First-principles data

According to PBEsol+DMFT, TiW2Sn in Ama2 has a Sommerfeld coefficient γ of 2.972 mJ/(mol K²).
At the r2SCAN meta-GGA level, Hf4CuGaC2 in P-6m2 shows a distance to the convex hull of 114 meV atom⁻¹, an E_coh per atom of 6.59 eV atom⁻¹, an electronic density of states at the Fermi level N(EF) of 0.50 per eV per atom, an unenhanced Sommerfeld coefficient γ of 9.44 mJ/(mol K²), a theoretical density of 11.47 g/cm3 and a ΔHf (incl. SOC) of -0.663 eV atom⁻¹.
According to r2SCAN meta-GGA, CaMg4Pd2 in P42/mnm has a distance to the convex hull of 29 meV atom⁻¹, an E_coh per atom of 2.92 eV atom⁻¹, an electronic density of states at the Fermi level N(EF) of 0.43 per eV per atom, an unenhanced Sommerfeld coefficient γ of 7.07 mJ/(mol K²) and a theoretical density of 3.95 g/cm3.
According to r2SCAN meta-GGA, MgGa2As2 in R-3m has a distance to the convex hull of 82 meV atom⁻¹, an E_coh per atom of 3.05 eV atom⁻¹, an electronic density of states at the Fermi level N(EF) of 0.07 per eV per atom, an unenhanced Sommerfeld coefficient γ of 0.75 mJ/(mol K²) and a theoretical density of 4.91 g/cm3.
According to r2SCAN meta-GGA, CuMnVS4 in Imma has a heat capacity at 50 K and constant volume of 28.0 J/(mol K), a heat capacity at 100 K and constant volume of 83.3 J/(mol K), a heat capacity at 200 K and constant volume of 138.6 J/(mol K), a heat capacity at 298 K and constant volume of 156.8 J/(mol K), a heat capacity at 600 K and constant volume of 170.1 J/(mol K) and a heat capacity at 1000 K and constant volume of 172.9 J/(mol K).
At the PET-OMAD-S (machine-learned potential) level, B5N4As in I-4 shows an entropy at 298.15 K of 61.34 J/(mol K).
According to r2SCAN meta-GGA, SrNi2P4 in Fddd has a distance to the convex hull of 0.0 meV atom⁻¹, an E_coh per atom of 4.25 eV atom⁻¹, an electronic density of states at the Fermi level N(EF) of 0.34 per eV per atom, an unenhanced Sommerfeld coefficient γ of 5.60 mJ/(mol K²) and a theoretical density of 4.68 g/cm3.
At the r2SCAN meta-GGA level, Mn2Pt9Ga in P4/mmm shows a distance to the convex hull of 11 meV atom⁻¹, an E_coh per atom of 5.53 eV atom⁻¹, an electronic density of states at the Fermi level N(EF) of 0.75 per eV per atom, an unenhanced Sommerfeld coefficient γ of 21.1 mJ/(mol K²), a theoretical density of 17.92 g/cm3 and a ΔHf (incl. SOC) of -0.466 eV atom⁻¹.
At the r2SCAN meta-GGA level, MgRh4Zn2Ga in P4/mmm shows a distance to the convex hull of 3 meV atom⁻¹, an E_coh per atom of 4.24 eV atom⁻¹, an electronic density of states at the Fermi level N(EF) of 0.37 per eV per atom, an unenhanced Sommerfeld coefficient γ of 6.96 mJ/(mol K²) and a theoretical density of 9.69 g/cm3.
At the r2SCAN meta-GGA level, TiNbCP in P-6m2 shows a distance to the convex hull of 0.0 meV atom⁻¹, an E_coh per atom of 6.58 eV atom⁻¹, an electronic density of states at the Fermi level N(EF) of 0.22 per eV per atom, an unenhanced Sommerfeld coefficient γ of 2.12 mJ/(mol K²) and a theoretical density of 5.84 g/cm3.
According to r2SCAN meta-GGA, Sc4CO2N in I4/mmm has a distance to the convex hull of 25 meV atom⁻¹, an E_coh per atom of 6.73 eV atom⁻¹, an electronic density of states at the Fermi level N(EF) of 0.18 per eV per atom, an unenhanced Sommerfeld coefficient γ of 3.36 mJ/(mol K²) and a theoretical density of 4.31 g/cm3.
According to r2SCAN meta-GGA, CoNi4 in R-3m has a distance to the convex hull of 14 meV atom⁻¹, an E_coh per atom of 4.66 eV atom⁻¹, an electronic density of states at the Fermi level N(EF) of 1.17 per eV per atom, an unenhanced Sommerfeld coefficient γ of 13.85 mJ/(mol K²) and a theoretical density of 9.24 g/cm3.